1. ZnBeGe$_2$N$_4$ (Pc), temperature: 300: Boltzmann equation in r2SCAN mean lattice thermal conductivity in r2SCAN at 300 K 43.1 W/(m K), lattice thermal conductivity in its worst direction at 300 K by the Boltzmann equation in r2SCAN 40.45 W/(m K), ratio of the best direction's lattice thermal conductivity to the worst's at 300 K by the Boltzmann equation in r2SCAN 1.12, mean width of the phonons, as a share of their frequency, at 300 K by the Boltzmann equation in r2SCAN 0.38 %, share of the lattice thermal conductivity that is tunnelling between modes at 300 K by the Boltzmann equation in r2SCAN 0.35 %
2. Y$_2$HfS$_5$ (Pnma): r²SCAN mean on site force constant (Y) 116 N/m, mean on site force constant (Hf) 200 N/m, mean on site force constant (S) 127 N/m
3. cubic Pd (110) contact to orthorhombic Ca$_2$SnO$_4$ (101): r2SCAN+rVV10 with HSE06 band edges (remark: this method failed a lab check: a barrier's change between two metals on one substrate) electron barrier 1.58 eV, hole barrier 2.89 eV
4. amorphous Ti85Hf15 oxide: r2SCAN+rVV10 (remark: a learned potential made the glass; this method failed its lab check; its conductivities tend to be low) Allen-Feldman thermal conductivity (600 K) 1.30 W/(m K)
5. CsAgCoF$_6$ (P$\bar{1}$): r2SCAN+U lead of the best altermagnetic order over the best other -12.9 meV per magnetic atom
6. AgPdF$_6$ (P$\bar{1}$): r2SCAN shifted to the HSE06 gap refractive index at long wavelengths 2.05, electronic permittivity 4.20, refractive index at 589 nm 2.24, birefringence at long wavelengths 0.119, birefringence at 589 nm 0.154, onset of direct absorption at 1 per μm 2.38 eV
7. monoclinic N6PuSr3Th2 (C2/m): r²SCAN effective density of valence states at 300 K 3.5e+19 per cm³, distance to the next valence band of its spin 0.08 eV, distance to the valence top of the other spin 0.56 eV
8. Lu$_2$Si$_2$O$_7$ (C2/m), v$_{\mathrm{O}}$, 2c lattice site at (0, 0, 0.5) in reduced coordinates: DD-RSH-CAM (remark: further charges may be stable) transition level above valence band (+2/0) 5.61 eV, transition level below conduction band (+2/0) 2.93 eV
9. TlMgTeI (P3m1): r2SCAN shifted to the HSE06 gap+SOC refractive index at 589 nm (across c) 2.70, refractive index at 589 nm (along c) 2.83
10. Ba2Ca3Ga2 (C2/m): r²SCAN nearest neighbours (Ca–Ga) 3.20 Å, nearest neighbours (Ba–Ga) 3.54 Å
11. Cs$_2$RbTlCl$_4$ (I4/mmm), -2% uniaxial strain parallel to [001]: HSE (remark: without LO-TO splitting) top optical phonon 145 cm-1
12. monoclinic ZrO2 (P21/c), Hf on Zr's site next to Mg on Zr's site: HSE binding energy (positive if they attract) (Hf_Zr(0) + Mg_Zr(0) → Hf_Zr–Mg_Zr(0)) 0.00 eV, binding energy (positive if they attract) (Hf_Zr(0) + Mg_Zr(-2) → Hf_Zr–Mg_Zr(-2)) 0.03 eV
13. tetragonal AgHfNTi2 (P4/mmm): r²SCAN resistivity times mean free path along worst axis 39.7 ×10⁻¹⁶ Ω m²
14. BaV2O5 (Pmmn): HSE computed band gap 3.31 eV
15. Na$_2$Sn(OH)$_6$ (R$\bar{3}$), p-type carriers: r2SCAN+SOC (remark: The holes are so heavy that they may hop rather than move in bands, which the calculation assumes) Seebeck coefficient at 600 K (doping 1e+18 per cm³) 833 μV/K, Seebeck coefficient at 600 K (doping 1e+19 per cm³) 634 μV/K, Seebeck coefficient at 600 K (doping 1e+20 per cm³) 436 μV/K, Seebeck coefficient at 600 K (doping 1e+21 per cm³) 234 μV/K
16. Al$_{17}$O$_{21}$N$_3$ (P1), Al$_{\mathrm{N}}$, Wyckoff position 1a (0.48, 0.24, 0.51): DD-RSH-CAM (remark: further charges may be stable) transition level above valence band (+4/+3) 0.22 eV, transition level below conduction band (+4/+3) 7.31 eV, transition level above valence band (+3/0) 6.16 eV, transition level below conduction band (+3/0) 1.38 eV, transition level above valence band (0/-1) 6.27 eV, transition level below conduction band (0/-1) 1.27 eV
17. RbCaHgCl$_5$ (C2/c): r2SCAN+rVV10 field gradient Vzz (Rb) 3.92 ×10²¹ V/m², field gradient's asymmetry (Rb) 0.30, quadrupole coupling size (Rb) 12.7 MHz, highest NQR line (Rb) 6.43 MHz, field gradient Vzz (Ca) -2.56 ×10²¹ V/m², field gradient's asymmetry (Ca) 0.12
18. MnPdCuGe$_2$ (I$\bar{4}$m2): HSE elastic constant C44 6.30 GPa, largest spin moment on one atom 4.502 μB
19. ZrAl$_2$B$_6$ (P6/mmm): r²SCAN unscreened plasma energy of free electrons 5.50 eV, least unscreened plasma energy over polarisations 4.60 eV, sunlight absorbed by an opaque piece 46 %, daylight through a 10 nm film 34 %, width of hyperbolic range 0.00 eV, mean interband ε2 from 800 to 2500 nm 22
20. HoAsS (Pnma): r²SCAN mean phonon frequency 171 cm-1, Debye temperature of the mean phonon frequency 329 K, widest phonon gap 0 cm-1, zero point energy 31.9 meV/atom, isochoric specific heat at 298 K 0.258 J/(g K)
21. InGaAl5Sb7 (R3m): DFT-LDA (remark: doubtful: it includes the strain energy of another functional's geometry) energy of formation -0.12 eV/atom
22. HfLuO$_x$N$_y$ glass (Hf:Lu = 84:16, O:N = 50:50): r2SCAN+rVV10 (remark: a learned potential made the glass) density 10.2 g/cm³
23. cubic perovskite AgZnF$_3$: r2SCAN shifted to the HSE06 gap onset of direct absorption at 10 per μm 6.15 eV, direct absorption at 589 nm 0.00 per μm, efficiency of an ideal solar cell 0.5 μm thick by direct absorption 0.0 %
24. C$_5$N$_6$ (P3$_2$21): r²SCAN bulk modulus 6 GPa